Simulation summary

DFT (r2SCAN) predicts that Au-197 Mossbauer data on LaYAuGa (#216) has an electric quadrupole splitting at the gold nucleus of 0.00 mm/s.